Calculated properties

We ran DFT (r2SCAN) on La3Rh6Sb2 [Im-3m] and found that its n(Sb 5s) per atom summed over filled states is 1.5, its occupied Sb 5s band centre relative to EF is -9.84 eV, its n(Sb 5p) per atom summed over filled states is 3.3 and its occupied Sb 5p band centre relative to EF is -3.50 eV.

We ran DFT (r2SCAN) on BaNbF6 [C2/m, no. 12] and found that its n(Ba 5p) per atom summed over filled states is 6.0, its VBM-referenced center of mass of the occupied Ba 5p partial DOS is -13.44 eV, its n(Nb 4d) per atom summed over filled states is 2.5, its VBM-referenced center of mass of the occupied Nb 4d partial DOS is -5.71 eV, its n(F 2p) per atom summed over filled states is 5.6 and its VBM-referenced center of mass of the occupied F 2p partial DOS is -6.52 eV.

We ran r2SCAN+rVV10 on KCd4SbP2 [R-3m, no. 166] and found that its n(K 3p) per atom summed over filled states is 6.0, its VBM-referenced center of mass of the occupied K 3p partial DOS is -14.82 eV, its n(Cd 4d) per atom summed over filled states is 10, its VBM-referenced center of mass of the occupied Cd 4d partial DOS is -9.36 eV, its n(Sb 5s) per atom summed over filled states is 1.8 and its VBM-referenced center of mass of the occupied Sb 5s partial DOS is -9.65 eV.

We ran DFT (r2SCAN) on MgAg3ZnGa [P2_1/m, no. 11] and found that its n(Ag 4d) per atom summed over filled states is 9.8, its occupied Ag 4d band centre relative to EF is -5.24 eV, its n(Zn 3d) per atom summed over filled states is 10, its occupied Zn 3d band centre relative to EF is -7.78 eV, its n(Ga 4s) per atom summed over filled states is 1.4 and its occupied Ga 4s band centre relative to EF is -6.14 eV.

We ran DFT (r2SCAN) on Ba4CaTa3O12 [Im-3m, no. 229] and found that its n(Ba 5p) per atom summed over filled states is 5.9, its occupied Ba 5p band centre relative to EF is -14.44 eV, its n(Ta 5d) per atom summed over filled states is 2.5, its occupied Ta 5d band centre relative to EF is -6.84 eV, its n(O 2p) per atom summed over filled states is 5.1 and its occupied O 2p band centre relative to EF is -5.75 eV.

When LiLaNpO5 [C2/c] is calculated with r2SCAN+U, the n(Np 5f) per atom summed over filled states is 3.6, the VBM-referenced center of mass of the occupied Np 5f partial DOS is -1.46 eV, the n(O 2p) per atom summed over filled states is 4.6 and the VBM-referenced center of mass of the occupied O 2p partial DOS is -2.20 eV.

When Ba2NiPt4Ge3 [P-4m2, no. 115] is calculated with DFT (r2SCAN), the n(Ba 5p) per atom summed over filled states is 6.0, the occupied Ba 5p band centre relative to EF is -13.10 eV, the n(Ni 3d) per atom summed over filled states is 8.8, the occupied Ni 3d band centre relative to EF is -1.63 eV, the n(Pt 5d) per atom summed over filled states is 9.1 and the occupied Pt 5d band centre relative to EF is -3.45 eV.

When YHfAs2 [R-3m, no. 166] is calculated with DFT (r2SCAN), the n(Y 4d) per atom summed over filled states is 2.1, the n(Hf 5d) per atom summed over filled states is 2.9, the n(As 4s) per atom summed over filled states is 1.5, the occupied As 4s band centre relative to EF is -11.73 eV, the n(As 4p) per atom summed over filled states is 3.9 and the occupied As 4p band centre relative to EF is -3.72 eV.

We ran DFT (r2SCAN) on La2Cu2Ag3 [C2/m, no. 12] and found that its n(Ag 4d) per atom summed over filled states is 9.8 and its occupied Ag 4d band centre relative to EF is -5.16 eV.

We ran r2SCAN+rVV10 on La4AuAsSe2 [P2/m, no. 10] and found that its n(La 5d) per atom summed over filled states is 2.1, its occupied La 5d band centre relative to EF is -2.60 eV, its n(La 4f) per atom summed over filled states is 0.2, its occupied La 4f band centre relative to EF is -2.53 eV, its n(Au 5d) per atom summed over filled states is 9.5 and its occupied Au 5d band centre relative to EF is -5.19 eV.

When Ba4P2I [R-3m] is calculated with r2SCAN+rVV10, the n(Ba 5p) per atom summed over filled states is 6.0, the occupied Ba 5p band centre relative to EF is -14.22 eV, the n(P 3p) per atom summed over filled states is 5.0, the occupied P 3p band centre relative to EF is -1.81 eV, the n(I 5p) per atom summed over filled states is 5.7 and the occupied I 5p band centre relative to EF is -4.90 eV.

We ran DFT (r2SCAN) on LaScAgAl [F-43m, no. 216] and found that its n(La 5d) per atom summed over filled states is 2.6, its occupied La 5d band centre relative to EF is -2.04 eV, its n(La 4f) per atom summed over filled states is 0.2, its occupied La 4f band centre relative to EF is -1.42 eV, its n(Sc 3d) per atom summed over filled states is 1.5 and its occupied Sc 3d band centre relative to EF is -1.44 eV.